DFT results

* orthorhombic Zn3MoN4 (Pmn21, #31): HSE06 HSE06 conduction-band complexity factor 2.5, effective mass m* of electrons along the axis of smallest mass from the HSE06 hybrid functional 1.48 m0, largest principal electron effective mass (HSE06) 2.58 m0, HSE06 minimum direct CB1–CB2 splitting near the CBM 0.01 eV, assured HSE06 conduction-band complexity factor 1.6, assured conduction-band density of states effective mass at the HSE06 level 2.54 m0